Computed values

CaHfTaIr2 (I-4m2) by r2SCAN meta-GGA => unscreened free-carrier plasma energy ħω_p 3.49 eV, smallest eigenvalue of the unscreened plasma frequency tensor 3.42 eV, first (lowest) plasmon energy 14.34 eV, percentage of solar radiation absorbed by an opaque slab 51 %, light transmittance τv of a 10 nm layer 37 %, bandwidth of hyperbolic dispersion 0.00 eV
Sc4GePTe2 (P2/m) by r2SCAN meta-GGA => unscreened free-carrier plasma energy ħω_p 3.17 eV, smallest eigenvalue of the unscreened plasma frequency tensor 2.46 eV, first (lowest) plasmon energy 16.77 eV, percentage of solar radiation absorbed by an opaque slab 60 %, light transmittance τv of a 10 nm layer 39 %, bandwidth of hyperbolic dispersion 0.08 eV
Zr2Pt4AlSi3 (P-4m2) by r2SCAN meta-GGA => unscreened free-carrier plasma energy ħω_p 2.65 eV, smallest eigenvalue of the unscreened plasma frequency tensor 2.60 eV, first (lowest) plasmon energy 19.76 eV, percentage of solar radiation absorbed by an opaque slab 49 %, light transmittance τv of a 10 nm layer 23 %, bandwidth of hyperbolic dispersion 0.00 eV
BaBi3 (Cmcm) by r²SCAN+rVV10 => unscreened free-carrier plasma energy ħω_p 5.02 eV, smallest eigenvalue of the unscreened plasma frequency tensor 2.71 eV, first (lowest) plasmon energy 11.29 eV, LSPR quality factor −ε′/ε″ (λ = 633 nm) 0.73, percentage of solar radiation absorbed by an opaque slab 31 %
Hf3Al7 (C2/m) by r2SCAN meta-GGA => unscreened free-carrier plasma energy ħω_p 4.25 eV, smallest eigenvalue of the unscreened plasma frequency tensor 4.15 eV, first (lowest) plasmon energy 16.67 eV, percentage of solar radiation absorbed by an opaque slab 41 %, light transmittance τv of a 10 nm layer 18 %, bandwidth of hyperbolic dispersion 0.00 eV
LaMoPO (P4/nmm) by r2SCAN meta-GGA => unscreened free-carrier plasma energy ħω_p 2.79 eV, smallest eigenvalue of the unscreened plasma frequency tensor 0.31 eV, first (lowest) plasmon energy 15.37 eV, percentage of solar radiation absorbed by an opaque slab 60 %, light transmittance τv of a 10 nm layer 30 %, bandwidth of hyperbolic dispersion 0.33 eV
VW4Cr3 (P4/mmm) by r2SCAN meta-GGA => unscreened free-carrier plasma energy ħω_p 5.35 eV, smallest eigenvalue of the unscreened plasma frequency tensor 5.03 eV, first (lowest) plasmon energy 12.36 eV, percentage of solar radiation absorbed by an opaque slab 38 %, light transmittance τv of a 10 nm layer 14 %, bandwidth of hyperbolic dispersion 0.00 eV
YbPdSn2 (Cmcm) by r2SCAN meta-GGA => unscreened free-carrier plasma energy ħω_p 3.94 eV, smallest eigenvalue of the unscreened plasma frequency tensor 3.87 eV, first (lowest) plasmon energy 13.24 eV, percentage of solar radiation absorbed by an opaque slab 42 %, light transmittance τv of a 10 nm layer 25 %, bandwidth of hyperbolic dispersion 0.00 eV
Y2Ga3Al3 (R-3m) by r2SCAN meta-GGA => unscreened free-carrier plasma energy ħω_p 3.50 eV, smallest eigenvalue of the unscreened plasma frequency tensor 3.30 eV, first (lowest) plasmon energy 14.39 eV, LSPR quality factor −ε′/ε″ (λ = 633 nm) 0.29, percentage of solar radiation absorbed by an opaque slab 33 %, light transmittance τv of a 10 nm layer 14 %
Sr2CaPt4Ga3 (P-4m2) by r2SCAN meta-GGA => unscreened free-carrier plasma energy ħω_p 3.92 eV, smallest eigenvalue of the unscreened plasma frequency tensor 3.48 eV, first (lowest) plasmon energy 12.40 eV, LSPR quality factor −ε′/ε″ (λ = 633 nm) 0.51, percentage of solar radiation absorbed by an opaque slab 41 %, light transmittance τv of a 10 nm layer 41 %
PaCo2Ir (P4/mmm) by r2SCAN meta-GGA => unscreened free-carrier plasma energy ħω_p 5.07 eV, smallest eigenvalue of the unscreened plasma frequency tensor 5.00 eV, first (lowest) plasmon energy 16.19 eV, percentage of solar radiation absorbed by an opaque slab 46 %, light transmittance τv of a 10 nm layer 15 %, bandwidth of hyperbolic dispersion 0.00 eV
Ta2V4W5 (P-1) by r2SCAN meta-GGA => unscreened free-carrier plasma energy ħω_p 5.47 eV, smallest eigenvalue of the unscreened plasma frequency tensor 5.20 eV, first (lowest) plasmon energy 23.83 eV, LSPR quality factor −ε′/ε″ (λ = 633 nm) 0.03, percentage of solar radiation absorbed by an opaque slab 36 %, light transmittance τv of a 10 nm layer 19 %